- Pd2CuAg (C2/m): PET-OMat-S (machine-learned potential) cell volume 120.5 Å³, number of atoms in the cell 8, volume per atom 15.06 Å³
- VTe4 (P4/mcc): r²SCAN+rVV10 cell volume (10 atoms) 295.0 Å³
- Cs2H2FCl3 (Fmm2): r2SCAN meta-GGA cell volume (32 atoms) 900.7 Å³
- alpha-quartz-type GaAsO4 (P3121): optB86b-vdW cell volume 246.1 Å³, number of formula units Z 3
- YMgPdPt (F-43m): r2SCAN meta-GGA cell volume 300.2 Å³, number of formula units Z 4
- AgBiP2S6 (P-1): vdW-DF-cx cell volume 429.0 Å³, number of atoms in the cell 20
- Cu4Sn3Pb5 (P-43m): SOGGA cell volume 277.8 Å³, number of atoms in the cell 12
- Te2S5 (P3121): r²SCAN+rVV10 cell volume (21 atoms) 568.5 Å³
- ScBiS3 (P-1): r2SCAN meta-GGA cell volume 501.7 Å³, number of formula units Z 4
- Hf7Ti2O9 (P-62m): r²SCAN+U cell volume 217.3 Å³, number of formula units Z 1
- Ba3MoO6 (P21/c): r2SCAN meta-GGA cell volume (Z = 2) 337.8 Å³
- MgAgCuIn (F-43m): DFT-LDA cell volume (Z = 4) 261.5 Å³, volume per atom 16.34 Å³
- Ga2Hf5N6 (R-3m): r2SCAN meta-GGA cell volume (hexagonal axes, Z = 3) 513.6 Å³
- PbGeTe3 (R-3): r²SCAN+rVV10 cell volume (hexagonal axes, 30 atoms) 976.2 Å³
- C6H8I4Hg2N2 (P-1): HSE06+D3 cell volume (22 atoms) 413.6 Å³
- Nb5VCoAu (Pmm2): r2SCAN meta-GGA cell volume (8 atoms) 131.2 Å³, volume per atom 16.40 Å³
- MgO2 (Pa-3): HISS cell volume (12 atoms) 111.4 Å³
- W3Zn2CdIn6 (Fmmm): r2SCAN meta-GGA cell volume (Z = 4) 883.2 Å³, volume per atom 18.40 Å³
- NaSe (P63/mmc): SOGGA11-X cell volume (8 atoms) 208.6 Å³
- PtPdSi (F-43m): DFT-LDA cell volume 178.0 Å³, number of atoms in the cell 12
- TiMoN2 (R-3m): SevenNet-l3i5 (machine-learned potential) cell volume (hexagonal axes, Z = 3) 119.5 Å³
- Zn2Ga2O5 (P63/mmc): SevenNet-0 (machine-learned potential) cell volume (18 atoms) 204.9 Å³
- Ta2N3F (C2/m): r2SCAN meta-GGA cell volume (24 atoms) 331.9 Å³
- LiNbRhIn (F-43m): MS0 cell volume 247.9 Å³, number of formula units Z 4
- CdZn3O4 (Cm): DFT (PBE) cell volume 216.0 Å³, number of atoms in the cell 16
- Sn7Ge3C2 (P3m1): DFT (PBE) cell volume (12 atoms) 344.7 Å³
- rock-salt TiN (Fm-3m): r2SCAN meta-GGA cell volume 76.21 Å³, number of atoms in the cell 8
- hexagonal diamond tin: PET-OMAD-S (machine-learned potential) cell volume 139.1 Å³, number of atoms in the cell 4
- Sr3CaBr8 (I4/mmm): r2SCAN meta-GGA cell volume 790.3 Å³, number of atoms in the cell 24
- Gd6FeBi2 (P-62m): r²SCAN+rVV10 cell volume (Z = 1) 257.1 Å³
- HgS (mercury sulfide) (P63/mmc): MACE-MPA-0 (machine-learned potential) cell volume (4 atoms) 88.16 Å³, volume per atom 22.04 Å³
- Ba3Y2Fe3O12 (P1): r²SCAN+U cell volume (Z = 1) 273.6 Å³